DFT results

- amorphous Hf0.55Si0.45O2: r2SCAN+rVV10 (remark: a learned potential made the glass; this method failed its lab check; its conductivities tend to be low) Allen-Feldman thermal conductivity at 300 K 0.605 W/(m K), thermal diffusivity at 300 K 0.287 mm²/s
- amorphous Se-As-Sb (20 at.% As and 20 at.% Sb, balance Se): r2SCAN+rVV10 (remark: a learned potential made the glass; this method failed its lab check; its conductivities tend to be low) Allen-Feldman thermal conductivity at 300 K 0.161 W/(m K), thermal diffusivity at 300 K 0.120 mm²/s
- amorphous Ge0.46S0.4Te0.14: r2SCAN+rVV10 (remark: a learned potential made the glass; this method failed its lab check; its conductivities tend to be low) Allen-Feldman thermal conductivity at 300 K 0.210 W/(m K), thermal diffusivity at 300 K 0.143 mm²/s
- amorphous Si-N-C (30 at.% N and 25 at.% C, balance Si, 2.381 g/cc): r2SCAN+rVV10 (remark: a learned potential made the glass; this method failed its lab check; its conductivities tend to be low) Allen-Feldman thermal conductivity at 300 K 1.11 W/(m K), thermal diffusivity at 300 K 0.623 mm²/s
- amorphous Ta70Si30 oxide: r2SCAN+rVV10 (remark: a learned potential made the glass; this method failed its lab check; its conductivities tend to be low) Allen-Feldman thermal conductivity at 300 K 0.646 W/(m K), thermal diffusivity at 300 K 0.318 mm²/s
- amorphous Sn61Ga32Zn7 oxide: r2SCAN+rVV10 (remark: a learned potential made the glass; this method failed its lab check; its conductivities tend to be low) Allen-Feldman thermal conductivity at 300 K 0.849 W/(m K), thermal diffusivity at 300 K 0.337 mm²/s
- amorphous Te0.48Ge0.3Sb0.16Se0.06: r2SCAN+rVV10 (remark: a learned potential made the glass; this method failed its lab check; its conductivities tend to be low) Allen-Feldman thermal conductivity at 300 K 0.156 W/(m K), thermal diffusivity at 300 K 0.123 mm²/s
- amorphous Se0.66Ge0.22S0.07Te0.05: r2SCAN+rVV10 (remark: a learned potential made the glass; this method failed its lab check; its conductivities tend to be low) Allen-Feldman thermal conductivity at 300 K 0.132 W/(m K), thermal diffusivity at 300 K 0.105 mm²/s
- amorphous aluminum silicon oxynitride (Si/(Al+Si) = 0.44, N/(N+O) = 0.05): r2SCAN+rVV10 (remark: a learned potential made the glass; this method failed its lab check; its conductivities tend to be low) Allen-Feldman thermal conductivity at 300 K 1.13 W/(m K), thermal diffusivity at 300 K 0.536 mm²/s
- amorphous Zn44In30Ga26 oxide: r2SCAN+rVV10 (remark: a learned potential made the glass; this method failed its lab check; its conductivities tend to be low) Allen-Feldman thermal conductivity at 300 K 0.787 W/(m K), thermal diffusivity at 300 K 0.298 mm²/s
- amorphous Hf0.67Si0.27Zr0.06O2: r2SCAN+rVV10 (remark: a learned potential made the glass; this method failed its lab check; its conductivities tend to be low) Allen-Feldman thermal conductivity at 300 K 0.681 W/(m K), thermal diffusivity at 300 K 0.298 mm²/s
- amorphous Se0.68Ge0.2Sb0.12: r2SCAN+rVV10 (remark: a learned potential made the glass; this method failed its lab check; its conductivities tend to be low) Allen-Feldman thermal conductivity at 300 K 0.141 W/(m K), thermal diffusivity at 300 K 0.110 mm²/s
- amorphous silicon-nitrogen-hydrogen (65 at.% Si, 16 at.% N and 19 at.% H, 2.004 g/cc): r2SCAN+rVV10 (remark: a learned potential made the glass; this method failed its lab check; its conductivities tend to be low) Allen-Feldman thermal conductivity at 300 K 0.559 W/(m K), thermal diffusivity at 300 K 0.351 mm²/s
- amorphous Hf0.44Sc0.44Y0.12O1.72: r2SCAN+rVV10 (remark: a learned potential made the glass; this method failed its lab check; its conductivities tend to be low) Allen-Feldman thermal conductivity at 300 K 0.888 W/(m K), thermal diffusivity at 300 K 0.350 mm²/s
- amorphous Te0.4Si0.34Ge0.26: r2SCAN+rVV10 (remark: a learned potential made the glass; this method failed its lab check; its conductivities tend to be low) Allen-Feldman thermal conductivity at 300 K 0.162 W/(m K), thermal diffusivity at 300 K 0.124 mm²/s
- amorphous Sn0.67Ge0.18Zn0.09Al0.06O1.88: r2SCAN+rVV10 (remark: a learned potential made the glass; this method failed its lab check; its conductivities tend to be low) Allen-Feldman thermal conductivity at 300 K 0.789 W/(m K), thermal diffusivity at 300 K 0.318 mm²/s